First-principles data

| Crystal | Symmetry | Case | Functional | Remark | Result |
|---|---|---|---|---|---|
| high-temperature germanium disulphide | - | P-on-S substitution, on the 4e position, fractional coordinates 0.07, 0.17, 0.6 | r²SCAN+rVV10 with HSE06 band edges | - | emission width at 300 K (hole capture at charge -1) 0.34 eV |
| tetragonal tribarium silicate (Ba3SiO5) | I4/mcm | Si vacancy | r²SCAN with HSE06 band edges | further charges may be stable | emission width at 300 K (electron capture at charge -3) 0.56 eV |
| triclinic DyPSe3S | P-1 | Dy interstitial | r²SCAN+rVV10 with HSE06 band edges | further charges may be stable | emission width at 300 K (electron capture at charge +3) 0.30 eV |
| La2ZnPtO6 | P21/c | O vacancy, site 4e at 0.35 0.21 0.05 | r²SCAN with HSE06 band edges | further charges may be stable | emission width at 300 K (electron capture at charge +1) 0.51 eV |
| α-zinc pyrovanadate | - | F-on-O substitution, frac. coords [0.22, 0.42, 0.11], Wyckoff symbol 8f | r²SCAN with HSE06 band edges | - | emission width at 300 K (hole capture at charge 0) 0.62 eV |
| monoclinic Rb2OHBr | P21/m | F-on-O substitution | r²SCAN+rVV10 with HSE06 band edges | - | emission width at 300 K (hole capture at charge -1) 0.63 eV |
| triclinic GaSe2 | P1 | I-on-Se substitution, on the 1a site, fractional coordinates 0.4, 0.49, 0.43 | r²SCAN+rVV10 with HSE06 band edges | - | emission width at 300 K (electron capture at charge +1) 0.38 eV |
| La2Ti2SiO9 | C2/m | Al on Si's site | r²SCAN with HSE06 band edges | - | emission width at 300 K (electron capture at charge 0) 0.75 eV |